First-principles data

crystal & space group & functional & result \\
\hline
InRh2Ta2Sb & I-42d & r²SCAN & bulk modulus B0 178 GPa \\
Sn2Al3IrLa3 & P-62m & r²SCAN & shear modulus of elasticity 43.3 GPa; elastic modulus (E) 109 GPa; Poisson's ratio ν 0.25; density 6.90 g/cm^3; bulk modulus 71.7 GPa; Ranganathan–Ostoja-Starzewski anisotropy index 0.98 \\
Mn3MoN4 & I-42m & r²SCAN & largest atomic magnetic moment 3.60 μB; magnetic polarization J 0.00 T; energy advantage of parallel spin alignment over the best alternative arrangement -388 meV per magnetic atom \\
Sn3Te2Se & C2/c & r2SCAN+rVV10 & 5s-projected local density of states at the Fermi level per eV per tin atom 0.00; 5p-projected local density of states at the Fermi level per eV per tin atom 0.008; 5s-projected local density of states at the Fermi level per eV per tellurium atom 0.001; 5p-projected local density of states at the Fermi level per eV per tellurium atom 0.001; 4p-projected local density of states at the Fermi level per eV per selenium atom 0.001 \\
Ag6GeO4(SO4) & I41/amd & r2SCAN, harmonic & maximum phonon energy ħω_max (r²SCAN) 1086 cm-1; lowest wavenumber of the cell-doubling phonons calculated with r2SCAN (negative if imaginary) 32 cm-1; ratio of upper to lower edge energy of the lowest-energy phonon gap with the r2SCAN meta-GGA (taken as 1 if gapless) 1.04; volumetric heat capacity at 298 K in the harmonic approximation (r2SCAN) 2.334 MJ/(m³·K) \\
NbAlBaO5 & C2/c & r²SCAN & energy offset between the first and second valence bands 0.07 eV \\
Rh5NpCaP2 & P4/mmm & r²SCAN & net magnetic moment μ 0.00 μB/atom \\
MnH2Cl6 & C2/c & r2SCAN+U+rVV10 shifted to the HSE06 gap & theoretical optical absorption onset relative to Eg 0.22 eV; direct-transition absorption onset at α = 10 × 10⁴ cm⁻¹ 2.46 eV; α at 589 nm (direct transitions only) 2.7 per μm; theoretical maximum power conversion efficiency of a 0.5 μm thick solar cell from direct absorption 20.6 % \\